Within r2SCAN shifted to the HSE06 gap, monoclinic Sr2BiCmO6 (space group P21/c) is found to have a refractive index (589 nm, nearly ⊥ ab plane) of 2.27, a 589 nm refractive index along an indicatrix axis inclined at 22° to a of 2.29 and a RI at 589 nm (vibration direction 21° from b) of 2.30.